When La₃Ni₃Zn (Cmcm) is calculated with r²SCAN, the unit cell volume is 588.6 Å³, the number of formula units Z is 4 and the volume per atom is 21.02 Å³.
We ran r2SCAN+rVV10 on Y5Se5S2 (C2/m) and found that its unit cell volume (Z = 2) is 593.8 Å³.